First-principles data

We ran HSE06 on a Zr$_\text{La}$ center in amorphous lanthanum-aluminum-oxygen (20 at.% La, 20 at.% Al and 60 at.% O) (mean of the individual site values) (remark: this method failed its lab check; a learned potential made the glass) and found that its effective correlation energy U (charge 0) is 0.20 eV.
We ran HSE06 on a Mn$_\text{Ti}$ center in amorphous titanium-oxygen (33.3 at.% Ti and 66.7 at.% O) (mean of the individual site values) (remark: this method failed its lab check; a learned potential made the glass) and found that its effective correlation energy U (charge -1) is 0.97 eV.
We ran HSE06 on an Au$_\text{Al}$ center in amorphous aluminum-nitrogen-oxygen (42.9 at.% Al, 14.3 at.% N and 42.9 at.% O) (mean of the individual site values) (remark: this method failed its lab check in oxides; a learned potential made the glass) and found that its effective correlation energy U (charge -1) is 0.12 eV.
We ran HSE06 on N on O's site in amorphous Hf2Si2O5N2 (mean over sites) (remark: this method failed its lab check in oxides; a learned potential made the glass) and found that its effective correlation energy U (charge 0) is -0.22 eV.
We ran HSE06 on a Cu$_\text{i}$ center in amorphous indium-gallium-zinc-oxygen (14.3 at.% In, 14.3 at.% Ga, 14.3 at.% Zn and 57.1 at.% O) (mean of the individual site values) (remark: this method failed its lab check; a learned potential made the glass) and found that its effective correlation energy U (charge +2) is 1.75 eV.